formula & space group & case & theory & average volume per atom [Å3/atom] \\
\hline
LiCuGa$_2$S$_4$ & I$\bar{4}$ & - & HSEsol & 18.8 \\
BaYFe$_4$P$_4$ & P4/mmm & at 3 GPa & r²SCAN & 15.4 \\
TaNiPt & Ama2 & - & r²SCAN & 14.6 \\
LaAg2Sn2 & I4/mmm & - & r2SCAN+SOC & 24.7 \\
Ta2CrFe & Fm-3m & +1% biaxial strain in the (001) plane & r2SCAN+rVV10 & 14.4 \\
Ti$_2$TaMo$_3$ & P4mm & - & HSEsol & 15.7 \\
Cs$_2$Mn(SO$_4$)$_2$·6H$_2$O & P2$_1$/c & - & r2SCAN+U & 12.0 \\
Na2CeCu2Te4 & C2/m & - & r2SCAN+rVV10 & 27.3 \\
Ba$_2$TiSnO$_6$ & P4/mmm & - & PBEsol & 13.3 \\
V$_2$Fe & I4/mmm & - & r²SCAN & 12.8 \\
Ba2Ag3InAl4 & P-4m2 & - & r²SCAN & 24.3 \\
ordered Mg$_{0.25}$Zn$_{0.75}$S & P$\bar{4}$3m & - & r²SCAN & 20.3 \\
V$_3$Co$_3$Ga$_2$ & R3m & - & r²SCAN & 12.3 \\
Ag$_8$Li & P$\bar{3}$m1 & -1.5% [0001] uniaxial strain & CHGNet 0.3.0 (machine-learned potential) & 17.6 \\
GaAl5PAs5 & P3m1 & +1.2% biaxial strain in the (0001) plane & PBEsol & 22.8 \\
V$_2$W$_4$Mo$_3$ & I4/mmm & - & r²SCAN & 15.2 \\